Simulation summary

| Crystal | Symmetry | Case | Theory | Result |
|---|---|---|---|---|
| Cu4Au3Zn | Immm, orthorhombic | - | r²SCAN | elastic constant C44 56.1 GPa; elastic constant C55 51.2 GPa; elastic constant C66 66.0 GPa |
| Ti3V2O9 | C2/c, monoclinic | (20-1) facet, terminated by O over Ti, O, O, O, Ti, O, V2O, O, Ti, O, O, O, Ti, O, O and O, from the bulk band edges | HSE06 | E_vac − E_CBM 4.11 eV |
| YIrGe | P-62m, hexagonal | - | r²SCAN | plasma energy 4.30 eV; rms electron group velocity at EF 6.89 ×10⁵ m/s; interconnect figure of merit ρλ 19.5 ×10⁻¹⁶ Ω m²; minimum plasma frequency 1.59 eV; Drude plasma energy (maximum over directions) 7.10 eV; resistivity–mean free path product along the best axis 7.56 ×10⁻¹⁶ Ω m² |
| LaSc2Al3 | P4/mmm | - | r²SCAN | principal component of the electric field gradient at the lanthanum site -9.73 ×10²¹ V/m²; quadrupole asymmetry parameter for lanthanum 0.00; magnitude of CQ(La) 48.5 MHz; position of the highest-frequency peak in the lanthanum NQR spectrum 10.4 MHz; principal component of the electric field gradient at the scandium site 0.41 ×10²¹ V/m²; quadrupole asymmetry parameter for scandium 0.00 |